Calculated properties

Compound & Space group & Functional & Remark & Result \\
\hline
a-SiGeOx (Si:Ge = 79:21) & - & DFT (r2SCAN) & a learned potential made the glass & static dielectric constant 4.204 \\
tetragonal Sn4Pb2SiC & I-4, No. 82 & SevenNet-l3i5 (machine-learned potential) & - & formation enthalpy 0.50 eV per atom \\
tetragonal La2Sc2O & P4/mmm, No. 123 & DFT (r2SCAN) & - & ⟨V_Bader⟩(La) 29.2 Å3; ⟨V_Bader⟩(Sc) 24.7 Å3; ⟨V_Bader⟩(O) 13.0 Å3 \\
tetragonal Fe3AlSi2 & P4/mmm, No. 123 & DFT (r2SCAN) & - & pressure coefficient of the highest-frequency mode 2.9 cm-1/GPa; Grueneisen coefficient of the highest-lying vibrational mode 1.58; lowest Grüneisen parameter among modes from 50 cm-1 upward 1.49; bulk modulus B 245 GPa \\